DFT results

half-Heusler LiMgBi (space group F-43m) by r²SCAN -> conventional cell volume (Z = 4) 311.2 Å³
V4TiC4 (space group No. 87) by PET-OMAD-S (machine-learned potential) -> unit cell volume (Z = 2) 177.4 Å³
C9H11NOS (space group No. 2) by r²SCAN+rVV10 -> conventional cell volume (46 atoms) 428.3 Å³
Hf2Cr3Mn (space group No. 166) by GGA-PBEsol -> conventional cell volume (hexagonal axes, 18 atoms) 254.2 Å³, volume per atom 14.12 Å³
MnPdAl (space group No. 194) by r²SCAN -> cell volume (6 atoms) 88.80 Å³
KH (potassium hydride) (space group No. 225) by GGA-PBEsol -> unit cell volume 173.2 Å³, number of atoms in the cell 8, volume per atom 21.65 Å³
Ga4NSb2As (space group No. 121) by GGA-PBEsol -> volume of the unit cell (Z = 2) 349.2 Å³, volume per atom 21.82 Å³
Cd2Hg4S5Te (space group No. 143) by r²SCAN -> volume of the unit cell (12 atoms) 328.2 Å³, volume per atom 27.35 Å³
ferroelectric lithium metaniobate by HSE -> unit-cell volume (hexagonal axes) 315.9 Å³, number of atoms in the cell 30
LuSiGeTaO8 (space group No. 119) by r²SCAN -> unit cell volume 271.2 Å³, number of atoms in the cell 24
Cs3Rb2CuBiSb (space group R3m) by HSE -> volume of the unit cell (hexagonal axes) 1058 Å³, number of atoms in the cell 24
RuFe2Co3 (space group No. 123) by GGA-PBEsol -> unit cell volume (Z = 1) 67.42 Å³
KBiSe2 (space group No. 166) by r²SCAN+rVV10 -> unit cell volume (hexagonal axes, 12 atoms) 359.5 Å³
δ-niobium(III) nitride by PET-OMAD-S (machine-learned potential) -> unit cell volume (Z = 4) 83.99 Å³, volume per atom 10.50 Å³
t-zirconium(IV) oxide by revPBE -> cell volume V 70.72 Å³, number of formula units Z 2
LiAsO3 (space group C2/c) by r²SCAN -> conventional cell volume 464.4 Å³, number of atoms in the cell 40